Crystal; Case; Method; Remark; Magnetic moment (q = -4) [μ_B]
sapphire (Al2O3); La_Al-C_Al associate; HSE; "C_Al–La_Al(-4) has rearranged away from the named sites; the host may rearrange around C_Al–La_Al(-4); C_Al–La_Al(-4) may not be converged"; 1